Computed values

Task: estimate the PBE result for ordered Ga$_{0.5}$Al$_{0.5}$P [Pmc2$_{1}$].
Answer: volume of the unit cell 166.9 Å³, number of atoms in the cell 8 and volume per atom 20.87 Å³

Q: What does PBEsol give for Y$_{6}$AlN$_{7}$ [I4/mmm]?
A: The unit cell volume is 382.8 Å³ and the number of formula units Z is 2.

Task: estimate the PET-OMat-S (machine-learned potential) result for MoAlB$_{4}$ [Immm].
Answer: volume of the conventional unit cell 103.6 Å³ and number of formula units Z 2

Task: estimate the r²SCAN result for Ag$_{5}$Mg [R32].
Answer: volume of the unit cell (hexagonal axes) 313.6 Å³ and number of formula units Z 3

Task: estimate the r²SCAN result for MgCu$_{3}$Zn$_{2}$ [P6$_{3}$/mmc].
Answer: unit cell volume 163.1 Å³ and number of atoms in the cell 12

Q: What does r²SCAN give for Ti$_{3}$MnRh$_{2}$Si$_{3}$ [Amm2]?
A: The unit cell volume is 254.3 Å³ and the number of formula units Z is 2.

Q: What does r2SCAN+rVV10 give for TlBi$_{2}$ [P6/mmm]?
A: The unit-cell volume (Z = 1) is 93.66 Å³.

Task: estimate the r²SCAN result for YInWO$_{6}$ [P2/c].
Answer: cell volume 439.2 Å³, number of formula units Z 4 and volume per atom 12.20 Å³

Task: estimate the SevenNet-0 (machine-learned potential) result for Ba2AuP [R3m].
Answer: cell volume V (hexagonal axes, 12 atoms) 466.2 Å³

Q: What does r2SCAN+rVV10 give for C$_{10}$H$_{16}$Cl$_{2}$N$_{2}$O$_{4}$ [P2$_{1}$/c]?
A: The unit cell volume is 648.7 Å³ and the number of formula units Z is 2.

Task: estimate the r2SCAN+rVV10 result for BiO$_{2}$ [C2/c].
Answer: cell volume V 335.8 Å³ and number of atoms in the cell 24

Q: What does r²SCAN give for antifluorite Rb$_{2}$S [Fm-3m]?
A: The unit cell volume (Z = 4) is 466.7 Å³.